First-principles data

- Fr5AuO2Te (P4/mmm): r2SCAN+rVV10 shifted to the HSE06 gap static refractive index n(0) 1.97, clamped-ion dielectric permittivity ε(∞) 3.87, n at 589 nm 2.07, optical birefringence (λ → ∞) 0.086, birefringence at 589 nm 0.123, direct absorption onset at α = 1 μm⁻¹ 2.88 eV
- tetragonal HfGa2Al (I-4m2): DFT (r2SCAN) magnitude of C_Q(Al) 4.76 MHz, highest-frequency Al NQR line 1.43 MHz
- B2Al4As5P (P3m1): optB88-vdW harmonic mean of the directional hole effective masses 0.267 m₀
- ferroelectric orthorhombic HfO2(210)/trigonal GeO2(10-10) stack: r2SCAN+rVV10 minimum interfacial distance 1.76 angstrom, interfacial dipole -2.77 eV
- monoclinic KScSiSe2S2 (P2_1): DFT (PBEsol) heat of formation -1.23 eV per atom
- triclinic VSb3(PO4)6 (P1): hybrid DFT (HSE06) largest unsigned sphere-projected magnetic moment among vanadium sites 1.54 μ_B
- tetragonal TiCuSn (I4/mmm): DFT (r2SCAN) R at λ = 450 nm 41 %, R at λ = 550 nm 48 %, R at λ = 633 nm 54 %, R at λ = 650 nm 54 %
- tetragonal RuSbO4 (I4_1md): DFT (r2SCAN) phonon cutoff frequency 747 1/cm, mean phonon frequency 399 1/cm, Debye temperature from the mean phonon frequency 765 K, maximum phonon gap 116 1/cm, E_ZPE 74.2 meV/atom, specific heat c_v at 298 K 0.379 J/(g K)
- Cu(111) deposited on anti-anatase-type Mo2N(100): r2SCAN+rVV10 work of interfacial separation per unit area 3.07 J/m^2, metal–substrate work of adhesion W_a (not exceeding 2σ_metal) 3.07 J/m^2, Young's contact angle 49 °, interface distance d_int 2.31 angstrom
- ZnSnAs2(110)/RbPrSe2(10-11) junction: r2SCAN+rVV10 with HSE06 band edges (remark: 4f levels left out) band offset VBM(ZnSnAs2) − VBM(RbPrSe2) 1.41 eV, band offset CBM(ZnSnAs2) − CBM(RbPrSe2) -0.46 eV
- (100)-oriented cubic MgHf3O surface (Pm-3m): r2SCAN+rVV10 surface energy per unit area 1.74 J/m^2
- monoclinic Cs2PdHg2Cl8 (C2/m): WC heat of formation -1.39 eV per atom
- monoclinic La4Au2In5 (P2/m): DFT (r2SCAN) width of the hyperbolic region 0.00 eV, absorptive part ε_2 of the interband dielectric function averaged from 800 to 2500 nm 39
- Sr2Pt2In3 (C2/m): DFT (r2SCAN) CIELAB lightness 79, a* 0.00, b* value 5, C*_ab 5
- Fd-3m Si(111) on R-3m GeSb2Te4(0001): r2SCAN+rVV10 with HSE06 band edges band offset CBM(Si) − CBM(GeSb2Te4) 0.809 eV
- tetragonal MgMnPt2 (P4/mmm), Mo-on-Mn substitution, 1 of 8 replaced: BLYP (remark: not the ground state) D(E) averaged from about 0.4 eV below to about 0.4 eV above E_F 0.496 states/eV per atom, electron spin polarization in an energy window around E_F -3.17 %, total spin moment m_s of the cell 32.21 μ_B, maximum spin magnetic moment on a single atom 3.813 μ_B
- monoclinic ZnI2Cl (C2): r2SCANh heat of formation -0.80 eV per atom
- orthorhombic Ba4InTaO8 (Cmmm): DFT (r2SCAN) K_0 111 GPa
- monoclinic Mg3Be7H20 (P2_1): r2SCANh mean reaction energy for full H2 release 0.45 eV per molecule, maximum mass loss as H2 12.91 %
- Cs2InBiBr6 (Fm-3m), +1% biaxial strain in the (001) plane: PET-OMat-S (machine-learned potential) average volume per atom 43.9 A^3/atom
- Na2Ga2SeTe3 (C2): hybrid DFT (HSE06) calculated energy gap 2.41 eV
- cubic Ni7Ge (Fm-3m), +3.6% (001) biaxial strain, out-of-plane dimension fixed: MS1 calculated energy gap 0.00 eV
- hexagonal LaIr6Ge6 (P6/mmm): DFT (r2SCAN) imaginary part of the dielectric constant due to interband transitions at 0.5 eV 71, imaginary part of the dielectric constant due to interband transitions at 0.75 eV 18, imaginary part of the dielectric constant due to interband transitions at 1 eV 13, imaginary part of the dielectric constant due to interband transitions at 1.25 eV 18, imaginary part of the dielectric constant due to interband transitions at 1.5 eV 21, imaginary part of the dielectric constant due to interband transitions at 2 eV 18
- tetragonal In4SnBi2Te (P-42m): r2SCAN+rVV10 mass per unit volume 6.32 g/cm³, energy relative to competing phases 24 meV/atom, cohesive energy per atom 2.81 eV per atom, total density of states (TDOS) at E_F 0.01 per eV per atom
- orthorhombic Ag2CdGeS4 (Pna2_1): DFT (r2SCAN) electronic contribution to the dielectric constant from r2SCAN 6.26
- monoclinic ordered PbS0.25Te0.75 (C2/m): DFT (r2SCAN) (remark: without LO-TO splitting) top zone-centre optical mode 155 1/cm
- monoclinic BiSe2 (C2/m), N-on-Se substitution, 4i site at (0.42, 0, 0.04), under the growth conditions most favorable for the defect: r2SCAN+rVV10 with HSE06 band edges defect formation energy ΔH_D,q (q = +3, E_F = E_V) 3.17 eV, defect formation energy ΔH_D,q (q = +2, E_F = E_V) 3.31 eV, defect formation energy ΔH_D,q (q = +1, E_F = E_V) 3.50 eV, defect formation energy ΔH_D,q (q = 0, E_F = E_V) 3.75 eV, defect formation energy ΔH_D,q (q = -1, E_F = E_V) 4.04 eV
- monoclinic ordered Mg0.5Zn2.5Rh2 (C2/m): DFT (r2SCAN) absorption cross section per unit volume of a small sphere in water from 400 to 700 nm 19 μm²/μm³, absorption cross section per unit volume of a small sphere in water from 700 to 1350 nm 5.1 μm²/μm³
- Ca4ScS5 (I4/mmm): DFT (r2SCAN) imaginary part of the dielectric constant due to interband transitions at 3 eV 0.02, imaginary part of the dielectric constant due to interband transitions at 5 eV 5.1
- rhombohedral Y2(CN2)3 (R-3c), missing N atom: DD-RSH-CAM transition level ε(−2/−3) measured from the VBM 6.30 eV, transition level ε(−2/−3) measured down from the CBM 0.45 eV
- (201)-oriented monoclinic Cd4GeSe6 surface (Cc): r2SCAN+rVV10 surface energy per unit area 0.48 J/m^2
- monoclinic Ba2Ni2Sb2N (C2/m): DFT (r2SCAN) plasma energy 2.70 eV, rms Fermi velocity ⟨v_F²⟩^(1/2) 3.55 ×10⁵ m/s, product of electrical resistivity ρ and carrier mean free path λ 26.1 ×10⁻¹⁶ Ω m², lowest plasma frequency ω_p 1.39 eV, ħω_p (max) 3.28 eV, resistivity–mean free path product along the best axis 18.4 ×10⁻¹⁶ Ω m²